When indium nitride (space group F-43m, no. 216) (uniaxial ε_[111] = +2.4%, ε⊥ = 0) is calculated with PBEsol0, the calculated bandgap is 0.89 eV. Measurements on unstrained InN (zincblende, F-43m) find a band gap of 0.61 eV (direct).
When oP10-chromium tetraboride is calculated with optB88-vdW, the calculated bandgap is 0.00 eV.
We ran HSE on MgZn3Se2Te2 (space group P3m1, no. 156) (under 8 GPa) and found that its calculated bandgap is 1.99 eV.
When Ti3Ni2In (space group P4/mmm, no. 123) is calculated with r²SCAN, the calculated bandgap is 0.00 eV.
When K3Ir(CN)6 (space group Pbcn) is calculated with HSE, the calculated bandgap is 6.97 eV.
When Ba3SrPd (space group Pmn21, no. 31) is calculated with r2SCAN+rVV10, the calculated bandgap is 0.00 eV.
We ran r²SCAN on BaPtN (space group P42/mmc, no. 131) and found that its calculated bandgap is 0.00 eV.
When a statistically disordered mixed crystal of Bi4Ge0.7Sn0.3Te7 (space group P-3m1, no. 164) is calculated with HSE, the calculated bandgap is 0.90 eV.